{"formula": "BaCu₂O₂", "sg": "#141", "xc": "r²SCAN", "cell volume V [Å³]": 329.8, "number of formula units Z": 4, "volume per atom [Å³]": 16.49}
{"formula": "TiGeO₄", "sg": "#47", "xc": "r²SCAN", "unit cell volume (12 atoms) [Å³]": 118.7, "volume per atom [Å³]": 9.890}